Computed values

r2SCAN meta-GGA gives FeNiPdPt in I-4m2 an interband ε2 (3 eV) of 14 and an interband ε2 (5 eV) of 5.8.
r²SCAN+rVV10 gives Bi₅Pt₂Ba₄ in #10 an interband ε2 (3 eV) of 9.8 and an interband ε2 (5 eV) of 6.3.
r2SCAN meta-GGA predicts that YSc2Mg6 in P6/mmm has an interband ε2 (0.5 eV) of 60, an interband ε2 (0.75 eV) of 53, an interband ε2 (1 eV) of 35, an interband ε2 (1.25 eV) of 22, an interband ε2 (1.5 eV) of 18 and an interband ε2 (2 eV) of 13.
r2SCAN meta-GGA gives TiIr2Al8 in Immm an interband ε2 (3 eV) of 18 and an interband ε2 (5 eV) of 13.
r2SCAN meta-GGA gives Pt₅Pd₂Hf in #69 an interband ε2 (0.5 eV) of 98, an interband ε2 (0.75 eV) of 70, an interband ε2 (1 eV) of 58, an interband ε2 (1.25 eV) of 50, an interband ε2 (1.5 eV) of 44 and an interband ε2 (2 eV) of 27.
r2SCAN meta-GGA predicts that Ir₄Sc₃Si₄ in #71 has an interband ε2 (3 eV) of 14 and an interband ε2 (5 eV) of 9.6.
r2SCAN meta-GGA predicts that ScPd4Sn in C2/m has an interband ε2 (3 eV) of 13 and an interband ε2 (5 eV) of 7.0.
r2SCAN meta-GGA predicts that PtIr₉W₂ in #123 has an interband ε2 (3 eV) of 27 and an interband ε2 (5 eV) of 10.
r2SCAN meta-GGA predicts that Ag₂Pt₃ in #164 has an interband ε2 (3 eV) of 10 and an interband ε2 (5 eV) of 5.3.
r2SCAN meta-GGA gives Sn₂GaMgBa in #119 an interband ε2 (0.5 eV) of 24, an interband ε2 (0.75 eV) of 28, an interband ε2 (1 eV) of 23, an interband ε2 (1.25 eV) of 20, an interband ε2 (1.5 eV) of 18 and an interband ε2 (2 eV) of 29.
r2SCAN meta-GGA predicts that CaCuIn6 in P4/mmm has an interband ε2 (3 eV) of 12 and an interband ε2 (5 eV) of 3.1.
r2SCAN meta-GGA gives double perovskite OsBa₂NaO₆ an interband ε2 (0.5 eV) of 1.7, an interband ε2 (0.75 eV) of 0.14, an interband ε2 (1 eV) of 0.00, an interband ε2 (1.25 eV) of 0.00, an interband ε2 (1.5 eV) of 0.00 and an interband ε2 (2 eV) of 0.43.
r2SCAN meta-GGA gives MgGe₂ in #166 an interband ε2 (0.5 eV) of 0.66, an interband ε2 (0.75 eV) of 1.4, an interband ε2 (1 eV) of 5.1, an interband ε2 (1.25 eV) of 8.5, an interband ε2 (1.5 eV) of 9.9 and an interband ε2 (2 eV) of 13.
r2SCAN meta-GGA gives CuMnCaC in #129 an interband ε2 (0.5 eV) of 40, an interband ε2 (0.75 eV) of 49, an interband ε2 (1 eV) of 25, an interband ε2 (1.25 eV) of 18, an interband ε2 (1.5 eV) of 16 and an interband ε2 (2 eV) of 13.
r2SCAN meta-GGA gives BaPd3Sn in Imma an interband ε2 (0.5 eV) of 36, an interband ε2 (0.75 eV) of 28, an interband ε2 (1 eV) of 19, an interband ε2 (1.25 eV) of 17, an interband ε2 (1.5 eV) of 20 and an interband ε2 (2 eV) of 15.
r2SCAN meta-GGA predicts that AgCuLaSi₂ in #119 has an interband ε2 (0.5 eV) of 4.7, an interband ε2 (0.75 eV) of 23, an interband ε2 (1 eV) of 26, an interband ε2 (1.25 eV) of 22, an interband ε2 (1.5 eV) of 16 and an interband ε2 (2 eV) of 15.
r2SCAN meta-GGA predicts that Y2Pd4In3 in Cmce has an interband ε2 (3 eV) of 8.6 and an interband ε2 (5 eV) of 6.5.
r2SCAN meta-GGA predicts that Mg4RuIrSn2 in P-6m2 has an interband ε2 (3 eV) of 7.8 and an interband ε2 (5 eV) of 8.7.
r2SCAN meta-GGA predicts that Sc₂Sr₂Ge₂O in #139 has an interband ε2 (0.5 eV) of 13, an interband ε2 (0.75 eV) of 15, an interband ε2 (1 eV) of 13, an interband ε2 (1.25 eV) of 12, an interband ε2 (1.5 eV) of 12 and an interband ε2 (2 eV) of 10.
r2SCAN meta-GGA predicts that ZnPd₂Hf in #123 has an interband ε2 (3 eV) of 8.2 and an interband ε2 (5 eV) of 11.
r2SCAN meta-GGA predicts that Pd₆La₂AsP in #59 has an interband ε2 (0.5 eV) of 40, an interband ε2 (0.75 eV) of 27, an interband ε2 (1 eV) of 27, an interband ε2 (1.25 eV) of 27, an interband ε2 (1.5 eV) of 21 and an interband ε2 (2 eV) of 15.
r2SCAN meta-GGA predicts that EuAg4Sb2 in R-3m has an interband ε2 (3 eV) of 14 and an interband ε2 (5 eV) of 6.6.
r2SCAN meta-GGA predicts that Ni2CuZn in Cm has an interband ε2 (0.5 eV) of 70, an interband ε2 (0.75 eV) of 40, an interband ε2 (1 eV) of 31, an interband ε2 (1.25 eV) of 27, an interband ε2 (1.5 eV) of 24 and an interband ε2 (2 eV) of 18.
r2SCAN meta-GGA gives Zr2S3 in C2/m an interband ε2 (0.5 eV) of 4.3, an interband ε2 (0.75 eV) of 6.5, an interband ε2 (1 eV) of 21, an interband ε2 (1.25 eV) of 20, an interband ε2 (1.5 eV) of 14 and an interband ε2 (2 eV) of 4.3.